Simulation summary

## Sn3GeSi2N8 (Pm, #6), nitrogen-site carbon (C_N) (site 2 of 8), with 12.5% carbon
GGA-PBE results
remark: doubtful
total magnetic moment per cell: 0.111 μB
maximum spin magnetic moment on a single atom: 0.120 μB

## monoclinic Na2CO3, carbon-site boron (B_C), with 25% boron
PW91 results
total magnetic moment per cell: 0.981 μB
maximum spin magnetic moment on a single atom: 0.195 μB

## wurtzite AgI, iodine-site tellurium (Te_I), 1-in-18 replacement
GGA-PBEsol results
remark: doubtful
total magnetic moment per cell: 0.160 μB
maximum spin magnetic moment on a single atom: 0.027 μB

## CdI2-type HfSe2, hafnium-site niobium (Nb_Hf), 1-in-9 replacement
DFT-LDA results
remark: doubtful
total magnetic moment per cell: 0.040 μB
maximum spin magnetic moment on a single atom: 0.016 μB

## GaAl3O6 (R3, #146), neutral aluminum vacancy defect (v_Al) (site 3 of 3), 40-atom simulation cell
GGA-PBEsol results
remark: doubtful
total magnetic moment per cell: 3 μB
maximum spin magnetic moment on a single atom: 0.349 μB

## C, phosphorus substitutional (P_C) in a sheet, with 5.56% phosphorus
GGA-PBE results
total magnetic moment per cell: 1 μB
maximum spin magnetic moment on a single atom: 0.063 μB

## W2Mo2Se7Te (P3m1, #156), neutral hydrogen in an interstitial position (H_i), 36-atom simulation cell
vdW-DF-C09 results
remark: doubtful
total magnetic moment per cell: 0.013 μB
maximum spin magnetic moment on a single atom: 0.003 μB

## Al2SeS (P-6m2, #187), aluminum-site iron (Fe_Al) (next to 1 Al and 3 S), 1-in-16 replacement
PBE+D3(BJ) results
total magnetic moment per cell: 3.003 μB
maximum spin magnetic moment on a single atom: 2.758 μB

## LiGaAsI (R3m, #160), neutral arsenic vacancy defect (v_As), 28-atom simulation cell
PBE+D3(BJ) results
remark: doubtful
total magnetic moment per cell: 0.320 μB
maximum spin magnetic moment on a single atom: 0.067 μB

## demicheleite-(Br) (BiSBr), bismuth-site germanium (Ge_Bi), 1-in-8 replacement
r2SCAN+D3(BJ) results
total magnetic moment per cell: 0.999 μB
maximum spin magnetic moment on a single atom: 0.276 μB

## Ga3PAsSb (P3m1, #156), gallium-site tin (Sn_Ga) (next to 1 As and 3 P), 1-in-12 replacement
revPBE results
remark: doubtful
total magnetic moment per cell: 0.216 μB
maximum spin magnetic moment on a single atom: 0.021 μB

## Mg3MnO4 (C2/m, #12), neutral magnesium antisite on the manganese site (Mg_Mn), 32-atom simulation cell
GGA-PBEsol results
total magnetic moment per cell: 5 μB
maximum spin magnetic moment on a single atom: 4.029 μB

## Sn3GeO8 (Immm, #71), oxygen-site arsenic (As_O) (site 3 of 3), 1-in-16 replacement
GGA-PBE results
remark: doubtful
total magnetic moment per cell: 0.407 μB
maximum spin magnetic moment on a single atom: 0.130 μB

## NaPSe2 (C2/m, #12), neutral phosphorus antisite on the selenium site (P_Se) (4-fold site), 32-atom simulation cell
SCAN results
total magnetic moment per cell: 1 μB
maximum spin magnetic moment on a single atom: 0.143 μB

## PbI2 (P63mc), neutral I vacancy (site 1 of 4), 36-atom cell
PBE+D3(BJ) results
total magnetic moment per cell: 1 μB
maximum spin magnetic moment on a single atom: 0.103 μB

## LiF2H (R-3m, #166), fluorine-site oxygen (O_F), 1-in-16 replacement
PBE+D3 results
total magnetic moment per cell: 1 μB
maximum spin magnetic moment on a single atom: 0.829 μB

## InGa5As5Sb (P3m1, #156), neutral antimony antisite on the gallium site (Sb_Ga) (site 5 of 5), 36-atom simulation cell
DFT-LDA results
remark: doubtful
total magnetic moment per cell: 0.367 μB
maximum spin magnetic moment on a single atom: 0.034 μB

## Al3InN4 (P-43m, #215), indium-site cadmium (Cd_In), 1-in-4 replacement
DFT-LDA results
total magnetic moment per cell: 1 μB
maximum spin magnetic moment on a single atom: 0.134 μB

## InGaN2 (P3m1, #156), neutral indium vacancy defect (v_In) (site 2 of 2), 32-atom simulation cell
GGA-PBEsol results
remark: doubtful: the moment doesn't fit the electron count, so bands are partly filled on this k-mesh
total magnetic moment per cell: 2.245 μB
maximum spin magnetic moment on a single atom: 0.445 μB

## WTeO6 (R-3, #148), tellurium-site vanadium, (0001) biaxial strain ε∥ = +1% (ordered-cell indexing), 1 of 4 sublattice sites
GGA-PBE results
remark: doubtful
total magnetic moment per cell: 0.431 μB
maximum spin magnetic moment on a single atom: 0.088 μB

## CuSe2O5 (P-1, #2), copper-site iron (Fe_Cu), 1-in-4 replacement
rev-vdW-DF2 results
remark: doubtful: the moment doesn't fit the electron count, so bands are partly filled on this k-mesh
total magnetic moment per cell: 3.875 μB
maximum spin magnetic moment on a single atom: 3.780 μB

## SnOS (P213, #198), tin-site scandium (Sc_Sn), 1-in-8 replacement
GGA-PBE results
remark: doubtful
total magnetic moment per cell: 0.001 μB
maximum spin magnetic moment on a single atom: 0.000 μB

## Hf2ZrSe6 (R-3), neutral Hf vacancy, 36-atom cell
HSE03 results
total magnetic moment per cell: 2 μB
maximum spin magnetic moment on a single atom: 0.081 μB

## vacancy-ordered double perovskite Cs2MoCl6, neutral native cesium interstitial (Cs_i), 36-atom simulation cell
r2SCAN meta-GGA results
total magnetic moment per cell: 9 μB
maximum spin magnetic moment on a single atom: 1.654 μB